DFT results

Formula, Symmetry, System, Method, Remark, Result, measured
CuScS2, P3m1, at 600 K, r2SCAN, -, third-order anharmonic force in classically sampled thermal configurations as a percent of the harmonic force 30; percentage share of four-phonon interactions in the scattering of heat-conducting phonons 20; coherence contribution to lattice thermal conductivity in percent 12, -
tetragonal ordered Hf0.8Ti0.2Rh, P4/mmm, -, r2SCAN, -, product of resistivity and electron mean free path along the least favourable axis 17.1 ×10⁻¹⁶ Ω m², -
cubic SrLaAlGeO6, F-43m, -, r2SCAN, -, shear elastic modulus 135 GPa; modulus of elasticity in tension 331 GPa, -
fcc Cu, -, -, "PET-OMat, Reuss's bound at 300 K, on a structure that the potential relaxed and DFT didn't", -, bulk modulus B 132 GPa, "bulk modulus 140 GPa (293 K, soft)"
tetragonal CaMgAu, I4/mmm, -, r2SCAN, -, "plasma energy 4.76 eV; vF,rms 6.53 ×10⁵ m/s; figure of merit ρ0λ 15.6 ×10⁻¹⁶ Ω m²; lowest Drude plasma frequency 2.89 eV; maximum plasma frequency 5.46 eV; best-axis ρλ 12.1 ×10⁻¹⁶ Ω m²", -
Cs2FeCl4, I4/mmm, -, r2SCAN+U+rVV10, -, me* in the ab plane 1.9 m0, -
orthorhombic La2PdPt2, Immm, -, r2SCAN, -, elastic constant C44 19.0 GPa; elastic constant C55 27.2 GPa; elastic constant C66 35.3 GPa, -
orthorhombic Mo2CSi, Pmm2, -, PBEsol, -, theoretical energy band gap 0.00 eV, -
amorphous Si89Al11 oxynitride with 85% N, -, -, r2SCAN+rVV10, a learned potential made the glass, density 3.00 g/cm3, -
orthorhombic MgAg4Al, Amm2, -, r2SCAN, -, electronic DOS at the Fermi energy 0.28 per eV per atom, -
cubic Be4Se3O, P-43m, -, PBEsol, -, static relative permittivity 9.8, -
trigonal GaGeAsSe, P3m1, holes, HSE06+SOC, -, thermoelectric power (TEP) at 300 K with doping of 1e+18 per cubic centimetre 390 uV/K; thermoelectric power (TEP) at 300 K with doping of 1e+19 per cubic centimetre 202 uV/K; thermoelectric power (TEP) at 300 K with doping of 1e+20 per cubic centimetre 66 uV/K, -